When free holes in C4H14CdCl4N2 in P21/c is calculated with r²SCAN + SOC, the maximum power factor per unit relaxation time (PF/τ) at 300 K is 12 ×10¹⁰ W/(m K² s), the maximum power factor per unit relaxation time (PF/τ) at 600 K is 13 ×10¹⁰ W/(m K² s) and the maximum power factor per unit relaxation time (PF/τ) at 900 K is 12 ×10¹⁰ W/(m K² s).
We ran HSE06 + SOC on holes in Sr3GeS4 in Pmn21 and found that its maximum power factor per unit relaxation time (PF/τ) at 300 K is 7.6 ×10¹⁰ W/(m K² s), its maximum power factor per unit relaxation time (PF/τ) at 600 K is 15 ×10¹⁰ W/(m K² s) and its maximum power factor per unit relaxation time (PF/τ) at 900 K is 22 ×10¹⁰ W/(m K² s).
We ran HSE06 + SOC on free holes in BaLa2O4 in Fd-3m and found that its maximum power factor per unit relaxation time (PF/τ) at 300 K is 25 ×10¹⁰ W/(m K² s), its maximum power factor per unit relaxation time (PF/τ) at 600 K is 29 ×10¹⁰ W/(m K² s) and its maximum power factor per unit relaxation time (PF/τ) at 900 K is 27 ×10¹⁰ W/(m K² s).
When free carriers (electrons) in Ba2YCu5S6 in C2/m is calculated with HSE06 + SOC, the maximum power factor per unit relaxation time (PF/τ) at 300 K is 6.3 ×10¹⁰ W/(m K² s), the maximum power factor per unit relaxation time (PF/τ) at 600 K is 13 ×10¹⁰ W/(m K² s) and the maximum power factor per unit relaxation time (PF/τ) at 900 K is 23 ×10¹⁰ W/(m K² s).